PBEsol predicts that InAl<sub>2</sub>As<sub>3</sub> (Pmn2<sub>1</sub>, No. 31) has a unit cell volume (12 atoms) of 293.6 Å³.
BEEF-vdW gives SrMg6Zn4 (P-6m2) a volume of the conventional unit cell (Z = 1) of 242.6 Å³.